DFT results

## Zr3FeRh2 (P4/mmm)
WC results
total magnetic moment: 0.71 μB per formula unit

## TmCu4Ag (F-43m)
r²SCAN results
remark: 4f moments left out
total magnetic moment: 0.00 μB per formula unit

## ZnIn2S4 (No. 166)
PBE results
total magnetic moment: 0.00 μB per formula unit

## Co3Pd8 (No. 12)
r²SCAN results
total magnetic moment: 9.03 μB per formula unit

## Rb2BaCl4 (No. 122)
PBE results
total magnetic moment: 0.00 μB per formula unit

## Ba4CoNbO8 (No. 65)
r²SCAN+U results
total magnetic moment: 0.00 μB per formula unit

## LaRhIrSnGe (P4/nmm)
r²SCAN results
total magnetic moment: 0.00 μB per formula unit

## Ag4V2O7 (P-3m1)
r²SCAN results
total magnetic moment: 0.00 μB per formula unit

## O3-NaVS2 (No. 166)
LDA results
remark: not the ground state
total magnetic moment: 1.95 μB per formula unit

## Ta9Os15Al8 (No. 216)
r²SCAN results
total magnetic moment: 0.00 μB per formula unit

## MgLa2MnO6 (No. 148)
PBEsol results
remark: other calculations of this phase find no net moment
total magnetic moment: 3.0 μB per formula unit

## LuTi2B6 (No. 166)
r²SCAN results
total magnetic moment: 0.00 μB per formula unit

## Lu2ThWO8 (No. 82)
r²SCAN results
total magnetic moment: 0.00 μB per formula unit

## MnFe2Ga (I4/mmm)
LDA results
total magnetic moment: 0.00 μB per formula unit

## Fe2Al2SiTe2 (No. 164)
r²SCAN results
total magnetic moment: 0.00 μB per formula unit

## PaV2Si2C (No. 123)
r²SCAN results
total magnetic moment: 0.00 μB per formula unit

## AgCuHgZnBr6 (No. 17)
r²SCAN+rVV10 results
total magnetic moment: 0.00 μB per formula unit

## Pt2Fe5Pd (No. 139)
TPSS results
remark: another spin order may be lower
total magnetic moment: 15.21 μB per formula unit

## Ti2TaMoC4 (P63/mmc)
r²SCAN results
total magnetic moment: 0.00 μB per formula unit

## MgCrSi2O6 (No. 15)
r²SCAN+U results
total magnetic moment: 0.00 μB per formula unit

## BiOs2O6 (C2/c)
r²SCAN results
total magnetic moment: 0.00 μB per formula unit

## Cu2CdSiSe4 (No. 31)
r²SCANh results
total magnetic moment: 0.00 μB per formula unit

## thiospinel FeCr2S4
PBE results
total magnetic moment: 2.00 μB per formula unit

## BaBe2P2 (No. 139)
r²SCAN results
total magnetic moment: 0.00 μB per formula unit